Simulation summary

MACE-MPA-0 (machine-learned potential) gives B2 ZrRu (space group #221) a cell volume of 35.21 Å³ and a number of formula units Z of 1.

r²SCAN+rVV10 gives ThTiO4 (space group I41/a) a conventional cell volume (Z = 4) of 311.5 Å³.

r²SCAN+rVV10 predicts that ordered AgInSe1.5S0.5 (space group #5) has a volume of the conventional unit cell of 423.0 Å³ and a number of atoms in the cell of 16.

r2SCAN meta-GGA gives TlNb12WO33 (space group #47) a cell volume (Z = 1) of 713.9 Å³.

MACE-MPA-0 (machine-learned potential) gives marcasite CrSb2 a unit cell volume of 137.1 Å³ and a number of atoms in the cell of 6.

DFT (PBE) predicts that Cs3GdI2Cl4 (space group #15) has a volume of the unit cell of 1976 Å³ and a number of formula units Z of 4.

LAK gives Cs4CaPb3Br12 (space group Im-3m) a unit cell volume of 1652 Å³ and a number of formula units Z of 2.

SevenNet-0+D3(BJ) (machine-learned potential) predicts that Ba2Sr2N2FBr (space group #10) has a volume of the unit cell (16 atoms) of 385.3 Å³.

r²SCAN+rVV10 gives NaBiSn2Te4 (space group #65) a unit-cell volume (16 atoms) of 510.2 Å³ and a volume per atom of 31.89 Å³.

r2SCAN meta-GGA gives LiRu3O8 (space group P21/c) a unit cell volume of 253.0 Å³, a number of atoms in the cell of 24 and a volume per atom of 10.54 Å³.

r2SCAN meta-GGA gives YSc2In2N5 (space group #139) a volume of the conventional unit cell of 253.5 Å³ and a number of atoms in the cell of 20.

DFT (PBE) gives PbSc2B2O7 (space group #155) a unit cell volume (hexagonal axes, Z = 3) of 616.6 Å³ and a volume per atom of 17.13 Å³.

DFT (PBEsol) gives GaInAl2N4 (space group #10) a unit cell volume of 77.48 Å³ and a number of formula units Z of 1.

r2SCAN meta-GGA predicts that ZrRhPtIn (space group I-4m2) has a unit cell volume (8 atoms) of 138.2 Å³.

r2SCAN meta-GGA predicts that AsO (space group #14) has a cell volume of 138.3 Å³ and a number of atoms in the cell of 8.

r²SCAN+U gives Mg3Ge3V2O12 (space group #15) a unit cell volume (160 atoms) of 1733 Å³.

DFT (PBEsol) predicts that SnS2 (space group #227) has a unit cell volume of 1114 Å³, a number of atoms in the cell of 48 and a volume per atom of 23.21 Å³.

r2SCAN meta-GGA predicts that RbIrAsO6 (space group #149) has a unit-cell volume (9 atoms) of 140.6 Å³.

PET-OMat-S (machine-learned potential) gives Ga5N3As2 (space group #8) a cell volume V (20 atoms) of 319.4 Å³.

PET-MAD-S 1.6 (machine-learned potential) gives BaAs3 (space group #12) a unit-cell volume of 448.3 Å³, a number of atoms in the cell of 16 and a volume per atom of 28.02 Å³.

rev-vdW-DF2 predicts that ZrIrAl (space group P63/mmc) has a unit cell volume of 104.1 Å³, a number of atoms in the cell of 6 and a volume per atom of 17.36 Å³.

r²SCAN+rVV10 gives Zr2TiS3Se3 (space group #156) a volume of the conventional unit cell (Z = 1) of 207.6 Å³.

r2SCAN meta-GGA predicts that Y3Au3Ag3InGa2 (space group #44) has a volume of the conventional unit cell of 480.1 Å³, a number of formula units Z of 2 and a volume per atom of 20.00 Å³.

DFT (PBEsol) gives Nb3VO8 (space group #65) (remark: not the ground state; doubtful) a unit cell volume (Z = 2) of 270.1 Å³.